First-principles data

Q: What does r2SCAN+rVV10 give for the (101) surface of Ba7Bi3O2 [I4/mmm] (ending in half a plane of Ba over BaO)?
A: The outer atoms move out from slab middle (Ba) is -0.05 Å.

Task: estimate the r²SCAN result for Hf₂MgO₅ [Cmcm].
Answer: thermal pressure at 300 K (a) 2.4 MPa/K, thermal pressure at 300 K (b) 2.5 MPa/K and thermal pressure at 300 K (c) 2.7 MPa/K

Q: What does r²SCAN give for Fe₀.₈₉Hf₀.₁₁ glass (remark: a learned potential made the glass)?
A: The density is 8.842 g/cm³, the mean coordination is 12.61, the mean bond length is 2.651 Å and the formation energy is 0.072 eV/atom.

Q: What does r²SCAN give for Co₂CaAsP [I4mm]?
A: The plasma frequency is 4.25 eV, the rms Fermi velocity is 4.89 ×10⁵ m/s, the resistivity times mean free path is 14.1 ×10⁻¹⁶ Ω m², the lowest plasma frequency is 4.01 eV, the highest plasma frequency is 4.69 eV and the resistivity times mean free path along best axis is 12.6 ×10⁻¹⁶ Ω m².

Task: estimate the r²SCAN result for Mg2CdWO6 [R3].
Answer: shear modulus 60 GPa and Young's modulus 158 GPa

Q: What does r2SCAN+rVV10 give for C8H8HgN4S2 [Fdd2]?
A: The elastic constant (C11) is 19.2 GPa, the elastic constant (C12) is 17.1 GPa, the elastic constant (C13) is 7.6 GPa, the elastic constant (C22) is 25.9 GPa, the elastic constant (C23) is 6.2 GPa and the elastic constant (C33) is 34.8 GPa.

Task: estimate the r²SCAN result for AmCe₄N₅ [I4/mmm].
Answer: permittivity at 633 nm (ε1) 6.6 and permittivity at 633 nm (ε2) 4.6

Q: What does r2SCAN+rVV10 give for TaS₃ [C2/m]?
A: The formation energy is -0.95 eV per atom.

Task: estimate the r²SCAN result for Al₃CuRu [I4mm].
Answer: volume 13.5 Å³ per atom

Task: estimate the SevenNet-0 (machine-learned potential) result for Ti₂SiGeO₈ [Pmma].
Answer: formation energy -2.57 eV per atom

Task: estimate the r²SCAN result for Ta₄LaO₁₂ [Im3̄m].
Answer: shear modulus 117 GPa, Young's modulus 297 GPa, Poisson ratio 0.27, density 7.16 g/cm³, hydrostatic bulk modulus 215 GPa and universal anisotropy index 0.96

Q: What does r²SCAN give for K2SrCdSb2 [Pmc21]?
A: The bulk modulus is 25 GPa.